First-principles data

EuMn(CO3)2 (space group R-3) | r²SCAN + SOC | magnetization due to electron spin 0.19 T
CrVTe4 (space group C2/m) | r²SCAN + SOC | magnetization due to electron spin 0.30 T
Ni9Cu2Zn (space group P4/mmm) | r²SCAN + SOC | magnetization due to electron spin 0.42 T
Ni5Cu2Ga (space group I4/mmm) | r²SCAN + SOC | magnetization due to electron spin 0.23 T
MnCo2AuN (space group P4/mmm) | r²SCAN + SOC | magnetization due to electron spin 1.37 T
C28H32Cl2MnN8O2 (space group P-1) | r²SCAN + SOC | magnetization due to electron spin 0.08 T
K2CuCrS4 (space group Fddd) | r²SCAN + SOC | magnetization due to electron spin 0.06 T
CrZrTi2S6 (space group R3) | r²SCAN + SOC | magnetization due to electron spin 0.23 T